Calculations on Ti5W4Al (P4/mmm, tetragonal) with DFT-PBEsol yield a cell volume of 156.1 Å³ and a number of formula units Z of 1.